Computed values

| crystal | space group | method | conduction-band effective mass along b [m0] | effective mass of electrons at an angle of 20° to the crystallographic c axis [m0] | m<sub>n</sub>* at 20° to the bc-plane normal [m0] |
|---|---|---|---|---|---|
| K2MgI2Br2 | C2/m | r²SCAN+rVV10 | 0.27 | 0.35 | 0.42 |